First-principles data

crystal & space group & method & result \\
\hline
cubic InAuZr6 & Pm-3 & r2SCAN & shear modulus 59 GPa; modulus of elasticity in tension 150 GPa \\
Sc7P3 & P63mc & r2SCAN & shear modulus 48.5 GPa; modulus of elasticity in tension 122 GPa; Poisson ratio 0.26; ρ 3.42 g/cm^3; hydrostatic bulk modulus 83.5 GPa; universal anisotropy index A^U 0.20 \\
Mg30AlVO32 & P4/mmm & r²SCAN+U & shear modulus 127 GPa; modulus of elasticity in tension 304 GPa; Poisson ratio 0.19; ρ 3.66 g/cm^3; hydrostatic bulk modulus 165 GPa; universal anisotropy index A^U 0.17 \\
tetragonal CuIrRh6 & P4/mmm & r2SCAN & shear modulus 140 GPa; modulus of elasticity in tension 358 GPa; Poisson ratio 0.28; ρ 13.4 g/cm^3; hydrostatic bulk modulus 273 GPa; universal anisotropy index A^U 0.28 \\
trigonal In2Mg2Te5 & P-3m1 & r²SCAN+rVV10 & shear modulus 14.9 GPa; modulus of elasticity in tension 38.3 GPa; Poisson ratio 0.29; ρ 5.24 g/cm^3; hydrostatic bulk modulus 29.5 GPa; universal anisotropy index A^U 0.59 \\
tetragonal RuNbBaAs2 & I-4m2 & r2SCAN & shear modulus 25.1 GPa; modulus of elasticity in tension 68.4 GPa; Poisson ratio 0.36; ρ 7.09 g/cm^3; hydrostatic bulk modulus 82.7 GPa; universal anisotropy index A^U 0.14 \\
orthorhombic Mn3Mo3B8 & Pmm2 & r2SCAN & shear modulus 197 GPa; modulus of elasticity in tension 475 GPa \\
tetragonal AgCuBaSb2 & P4/nmm & r²SCAN+rVV10 & shear modulus 28.5 GPa; modulus of elasticity in tension 74.4 GPa; Poisson ratio 0.31; ρ 7.40 g/cm^3; hydrostatic bulk modulus 63.9 GPa; universal anisotropy index A^U 0.34 \\
monoclinic AgSbSe & P21/c & r2SCAN & shear modulus 19 GPa; modulus of elasticity in tension 48 GPa \\
tetragonal GaInCuLiTe4 & I-4 & r²SCAN+rVV10 & shear modulus 18 GPa; modulus of elasticity in tension 47 GPa \\
hexagonal Fe3Mn3Si2B & P-62m & r2SCAN & shear modulus 103 GPa; modulus of elasticity in tension 253 GPa \\
orthorhombic InIr2Mg2 & Immm & r2SCAN & shear modulus 44.5 GPa; modulus of elasticity in tension 118 GPa; Poisson ratio 0.33; ρ 10.1 g/cm^3; hydrostatic bulk modulus 105 GPa; universal anisotropy index A^U 1.2 \\
hexagonal Hf2TlGeTe2 & P63/mmc & r²SCAN+rVV10 & shear modulus 32 GPa; modulus of elasticity in tension 81 GPa \\
rhombohedral Al3MnTa2 & R-3m & r2SCAN & shear modulus 125 GPa; modulus of elasticity in tension 299 GPa \\
orthorhombic Cu2Lu2O5 & Pna21 & r2SCAN & shear modulus 59.0 GPa; modulus of elasticity in tension 155 GPa; Poisson ratio 0.32; ρ 8.24 g/cm^3; hydrostatic bulk modulus 139 GPa; universal anisotropy index A^U 0.42 \\
triclinic CuCaP2O7 & P-1 & r2SCAN & shear modulus 42.5 GPa; modulus of elasticity in tension 110 GPa; Poisson ratio 0.29; ρ 3.59 g/cm^3; hydrostatic bulk modulus 76.5 GPa; universal anisotropy index A^U 1.3 \\